Simulation summary

WTeSe (space group #164) (temperature: 300) was studied in r2SCAN+rVV10, where its largest principal value of the lattice thermal conductivity tensor at 300 K from r²SCAN with van der Waals interactions equals 36.3 W m⁻¹ K⁻¹, its isotope-pure κ_ph at T = 300 K, averaged over directions (BTE, r2SCAN) equals 25.98 W m⁻¹ K⁻¹, its four-phonon scattering fraction for heat-carrying modes at 300 K from the Boltzmann transport equation with r2SCAN equals 3.0 %, its r2SCAN BTE mean free path Λ_50 at 50% thermal conductivity accumulation at 300 K equals 115.6 nm, its BTE-calculated LTC along the a axis at 300 K using r2SCAN equals 36.31 W m⁻¹ K⁻¹ and its κ_L along b at 300 K (r2SCAN, phonon BTE) equals 36.31 W m⁻¹ K⁻¹.